r2SCAN with HSE06 band edges run on Ho/CdS(000-1) contact (remark: this method failed a lab check: a barrier's change between two contacts on one III–V crystal; this method failed a lab check: a barrier's change between two nitrides or other such compounds on Si or Ge; 4f levels left out) finished: electron barrier height = 0.155 eV, hole barrier height = 2.01 eV
r2SCAN+rVV10 with HSE06 band edges run on fcc Au(110) on orthorhombic Al2TiO5(010) (remark: this method failed a lab check: a barrier's change between two metals on one substrate) finished: electron barrier height = 0.788 eV, hole barrier height = 3.93 eV
r2SCAN+rVV10 with HSE06 band edges run on α-MoB(001) on c-BN(100) (remark: this method failed a lab check: a barrier's change between two metals on one substrate) finished: electron barrier height = 3.51 eV, hole barrier height = 2.28 eV
r2SCAN run on Bi in place of Si at the interface of C49-TiSi2(021) on Si(110), 1.19×10¹⁴ per cm² (remark: an idealized interface; this method failed its lab check) finished: electron Schottky barrier height = 0.29 eV, p-type Schottky barrier height = 0.49 eV